Calculated properties

When Sn2Ge7Si3 (P3m1) (+1.5% shear strain between [1-100] and [11-20]) is calculated with PET-OMat-S (machine-learned potential), the strain energy is 0.577 meV/atom and the σ_shear is 0.519 GPa.